Crystal  Space group  Method  Result
In3SbSe2  I4/mmm  r²SCAN+rVV10  unit cell volume (12 atoms) 308.2 Å³
Ga3Al2SbN3As3  P31m  r2SCAN meta-GGA  volume of the unit cell 208.9 Å³; number of formula units Z 1; volume per atom 17.41 Å³
rock-salt indium(III) nitride  Fm-3m, no. 225  LAK  cell volume V (8 atoms) 103.9 Å³
Be2H8LiY  P-3m1, no. 164  r2SCAN meta-GGA  unit cell volume 112.9 Å³; number of formula units Z 1